Computed values

Crystal & Space group & Theory & Remark & Result \\
\hline
InSb$_{3}$Se$_{2}$Te$_{4}$ & Pm & rev-vdW-DF2 & - & cell volume 305.4 Å³; number of atoms in the cell 10 \\
In$_{3}$BN$_{4}$ & P$\bar{4}$3m & mBEEF & - & cell volume (Z = 1) 99.95 Å³; volume per atom 12.49 Å³ \\
TiAlN$_{2}$ & P4/mmm & DFT (r2SCAN) & - & cell volume (4 atoms) 36.08 Å³ \\
Ba$_{3}$(O$_{2}$)$_{7}$ & Amm2 & r2SCAN+rVV10 & - & cell volume 505.6 Å³; number of atoms in the cell 34; volume per atom 14.87 Å³ \\
C15 LaIr$_{2}$ & - & RPBE & - & cell volume (24 atoms) 471.6 Å³; volume per atom 19.65 Å³ \\
CaGa2As2 & R-3m & PET-MAD-S 1.6 (machine-learned potential) & - & cell volume (hexagonal axes, Z = 3) 345.4 Å³ \\
Cu$_{2}$CoSiSe$_{2}$Te$_{2}$ & C2 & DFT (PBEsol) & not the ground state & cell volume 355.8 Å³; number of formula units Z 2 \\
Cs$_{2}$NaAs$_{7}$ & P2$_{1}$ & r2SCAN+rVV10 & - & cell volume 650.8 Å³; number of atoms in the cell 20 \\
Ca$_{4}$NS & P2/m & r2SCAN+rVV10 & - & cell volume 160.7 Å³; number of atoms in the cell 6; volume per atom 26.79 Å³ \\
PtSnTe$_{3}$S & P3m1 & SCAN+rVV10 & - & cell volume 152.7 Å³; number of formula units Z 1 \\
W$_{4}$Ir$_{5}$Zn & P4/mmm & DFT (PBEsol) & - & cell volume 144.8 Å³; number of atoms in the cell 10 \\
NaZnP & P6$_{3}$/mmc & PET-OMat-S (machine-learned potential) & - & cell volume (6 atoms) 125.4 Å³ \\
ScAlN$_{2}$ & P3m1 & DFT (LDA) & - & cell volume 47.66 Å³; number of formula units Z 1 \\
calcia & P6$_{3}$/mmc & DFT (r2SCAN) & - & cell volume 65.44 Å³; number of formula units Z 2 \\
Sr$_{3}$MoO$_{6}$ & C2/m & DFT (r2SCAN) & - & cell volume (Z = 2) 296.0 Å³ \\
MnPdGa$_{2}$ & P4/mmm & DFT (PBEsol) & - & cell volume (Z = 1) 53.81 Å³ \\
ordered W$_{0.5}$Mo$_{0.5}$Ge$_{0.5}$Si$_{1.5}$ & Cm & DFT (r2SCAN) & - & cell volume 165.8 Å³; number of atoms in the cell 12; volume per atom 13.81 Å³ \\
Ca$_{4}$Sb$_{2}$Te & I$\bar{4}$2d & hybrid DFT (HSE06) & - & cell volume 855.1 Å³; number of formula units Z 4; volume per atom 30.54 Å³ \\
LiFe2Ir4Ga & Pmm2 & DFT (r2SCAN) & - & cell volume 107.7 Å³; number of formula units Z 1; volume per atom 13.46 Å³ \\
t-hafnium dioxide & - & MACE-MPA-0+D3(BJ) (machine-learned potential) & - & cell volume 66.13 Å³; number of atoms in the cell 6 \\
cubic Laves phase HoPt$_{2}$ & - & r2SCAN0 & - & cell volume 434.2 Å³; number of formula units Z 8; volume per atom 18.09 Å³ \\
MgSbO$_{2}$F & P2$_{1}$/m & r2SCAN+rVV10+SOC & - & cell volume (10 atoms) 130.9 Å³; volume per atom 13.09 Å³ \\
Cu$_{2}$GaAlS$_{4}$ & C2 & DFT (PBEsol) & doubtful: it relaxed to a cell whose proportions differ from the given one's by over 8% & cell volume 289.9 Å³; number of formula units Z 2 \\
ZrSi$_{4}$C$_{5}$ & P3m1 & PET-MAD-S 1.6 (machine-learned potential) & - & cell volume (10 atoms) 115.0 Å³ \\